CrTi2O6 [P42/mnm] / r²SCAN+U+rVV10 / unit cell volume (18 atoms) 181.1 Å³
CaHfSb [P4/nmm] / r²SCAN+SOC / cell volume (Z = 2) 156.8 Å³
Cu2InGaS4 [I-4] / GAM / cell volume 340.9 Å³ / number of formula units Z 2
B<sub>6</sub>Eu<sub>3</sub>Fe<sub>2</sub>Rh<sub>6</sub> [Fmmm] / PBE+U / cell volume 914.6 Å³ / number of formula units Z 4
Ni5CuIn9 [P31m] / DFT-r2SCAN / unit cell volume 266.8 Å³ / number of formula units Z 1
AuLuO<sub>2</sub> [P6<sub>3</sub>/mmc] / DFT-HSE06 / cell volume V 126.3 Å³ / number of formula units Z 2
K3NiF6 [C2/m] / r²SCAN+U / unit cell volume 663.6 Å³ / number of atoms in the cell 40
SmSF [P4/nmm] / DFT-r2SCAN / unit cell volume 103.7 Å³ / number of atoms in the cell 6
Ni<sub>6</sub>TiZn [P-6m2] / DFT-PBEsol / cell volume V (Z = 1) 88.89 Å³ / volume per atom 11.11 Å³
Be<sub>2</sub>Co<sub>2</sub>Pt [I4/mmm] / DFT-r2SCAN / conventional cell volume 103.2 Å³ / number of atoms in the cell 10 / volume per atom 10.32 Å³
beta-GaN / MACE-MPA-0+D3(BJ) (machine-learned potential) / volume of the conventional unit cell (Z = 4) 91.28 Å³
CsO<sub>8</sub>P<sub>2</sub>Ta [C2/m] / DFT-r2SCAN / volume of the conventional unit cell 405.8 Å³ / number of atoms in the cell 24